Computed values

* Mg4RhAu2Ag in R-3m, neutral Au vacancy, 32-atom cell, from the pure elements: SevenNet-l3i5 (machine-learned potential) defect formation energy 1.45 eV